Computed values

Compound  Symmetry  Case  Method  Remark  Result
monoclinic HfO$_{2}$  -  diffusion of interstitial hydrogen, q = -1  RPA+ on HSE06's orbitals  The r2SCAN search in the smaller supercell gave a path whose top lies 0.5 eV above this path's highest saddle in that same cell; this method missed its lab check  migration barrier (within the (1 0 0) plane) 1.67 eV
bixbyite Sc$_{2}$O$_{3}$  Ia$\bar{3}$, No. 206  diffusion of interstitial tungsten, q = +2, unpaired electrons: 2  r2SCAN meta-GGA  -  migration barrier (in all three dimensions) 2.66 eV
MoS2  -  N migration by the vacancy mechanism, bulk 2H, on S's site, paired with a vacancy of S, charge -1, unpaired electrons: 2  HSE06 hybrid DFT  this method missed its lab check  migration barrier (within the (0 0 1) plane) 2.69 eV
zinc-blende ZnS  F$\bar{4}$3m, No. 216  diffusion of interstitial palladium, q = 0  r2SCAN meta-GGA  -  migration barrier (in all three dimensions) 0.38 eV
KH  -  K migration by the vacancy mechanism, rock-salt, charge -1  CCSD(T) embedded in RPA+  -  migration barrier (one hop, over the shortest distance, 4.00 Å) 0.51 eV
GaInCu$_{2}$S$_{4}$  I$\bar{4}$, No. 82  diffusion of interstitial copper, ion charge: 1, path: the easiest  HSE06 on a learned potential's paths  -  migration barrier 0.11 eV
zircon-type ZrSiO$_{4}$  -  diffusion of interstitial aluminum, q = +3  RPA+ on r2SCAN's orbitals  this method missed its lab check  migration barrier (along [0 0 1]) 0.53 eV
ordered zinc-blende GaInAs$_{2}$  P$\bar{4}$m2, No. 115  diffusion of interstitial ruthenium, q = +2  r2SCAN meta-GGA  At the highest saddle the closed shell isn't the lowest electronic state; If the spin changes on the way, to 2 unpaired electrons, the barrier in r2SCAN could be as low as 0.74 eV; If the spin changes on the way, to 2 unpaired electrons, the barrier in HSE06 could be as low as 0.81 eV  migration barrier (within the (0 0 1) plane) 0.88 eV; upper bound on the migration barrier (in all three dimensions) 1.28 eV